First-principles data

## cubic Sr$_{2}$NiIrO$_{6}$
r2SCAN+U results
Ni 3d orbital occupancy per atom: 8.1
barycentre of the filled part of the Ni 3d band referenced to the valence band edge E$_{v}$: -3.41 eV
Ir 5d orbital occupancy per atom: 6.0
barycentre of the filled part of the Ir 5d band referenced to the valence band edge E$_{v}$: -5.37 eV
O 2p orbital occupancy per atom: 5.1
barycentre of the filled part of the O 2p band referenced to the valence band edge E$_{v}$: -3.08 eV

## CaTi$_{3}$N$_{4}$ (R$\bar{3}$m), wavelength: 555, thickness: 200
PBEsol, for the best-conducting or the mean polarisation results
remark: above a zero of ε1 at 1.78 eV that is too damped to count
lowest plasmon energy for the most conductive or the average polarisation: 12.54 eV

## Ir2CoZn (R3m), (11-20) surface, 8.1 Å film
BEEF-vdW results
mean density of states in a window of roughly ±0.2 eV centred on E$_{F}$: 1.040 states/eV per atom
near-E$_{F}$ spin polarization: -23.58 %
largest on-site spin moment: 1.835 μ_B

## Pd$_{4}$Pt$_{3}$Cu$_{2}$ (C2/m)
r2SCAN results
interband ε$_{2}$ at 3 eV: 11
interband ε$_{2}$ at 5 eV: 4.6